We ran r²SCAN on MoNb3Sr4O12 (space group No. 229) and found that its bandwidth of spin-wave excitations is 604 meV.
When ZrSc2YSb2 (space group No. 107) is calculated with r²SCAN, the bandwidth of spin-wave excitations is 713 meV.
We ran r²SCAN on In3Sc5Sr (space group No. 193) and found that its bandwidth of spin-wave excitations is 246 meV.
We ran r²SCAN on Mn2PbRbBr8 (space group No. 147) and found that its bandwidth of spin-wave excitations is 31 meV.